Formula; Symmetry; System; Functional; Longest Ag–X distance (X = first-shell neighbor) [angstrom]; Mean transverse strain ε_trans [%]
Y₈CoAg₂; C2/m; uniaxial [001] strain of +1.5%; r2SCAN; 3.372; -0.499